Simulation summary

[r2SCAN] marcasite-type MnSb2 [Pnnm], 121Sb Mössbauer spectrum: quadrupole coupling (Sb) = -7.17 mm/s, field gradient Vzz (Sb) = 16.4 ×10²¹ V/m²